With r²SCAN, we obtain for the (11-20) surface of Ga2AlBAs4 (R3m) (9.6 Å film) a specific surface energy of 0.59 J/m².
Calculations on the (121) surface of Ta2MoTcNi2B4 (Pmm2) (no spin) with r²SCAN yield a specific surface energy of 3.25 J/m².
With r²SCAN, we obtain for MgNi2Sn2 (011) (Pmmn, No. 59) (spin polarisation off) a specific surface energy of 1.03 J/m².
Calculations on the (102) surface of LaPt3Ga4 (P4/mmm) (ending in Ga over PtGa) with r²SCAN yield a specific surface energy of 1.08 J/m².
Calculations on LaNdRhIrO6 (11-20) (R3, No. 146) with r²SCAN yield a specific surface energy of 1.40 J/m².
With PBEsol, we obtain for Li2BaCaP2 (11-20) (P-3m1, No. 164) (4.4-Å-thick slab) a specific surface energy of 0.72 J/m².
Calculations on γ-Cu3Sn (100) (Fm-3m, No. 225) (terminated by a half layer of Cu, with CuSn beneath) with r²SCAN yield a specific surface energy of 0.82 J/m².
With r2SCAN+rVV10, we obtain for Cu4ZrTe4 (213) (I-42m, No. 121) (remark: may be polar) a specific surface energy of 0.64 J/m².
Calculations on Ba3LaIrO6 (11-20) (R-3c, No. 167) (terminated by 2 Ba, with 2 O beneath) with r²SCAN yield a specific surface energy of 0.77 J/m².
Calculations on the (100) surface of Mo (molybdenum) (Mo-terminated, with Mo beneath) with r²SCAN yield a specific surface energy of 3.49 J/m². As measured, Mo (Im-3m) has a mean surface energy of 1.96 J/m² (solid-vapor, at the melting point).
With r²SCAN, we obtain for W4Tc (100) (I4/m, No. 87) a specific surface energy of 3.61 J/m².
With r²SCAN, we obtain for BaCa2MgSi2O8 (01-12) (P-3, No. 147) a specific surface energy of 1.14 J/m².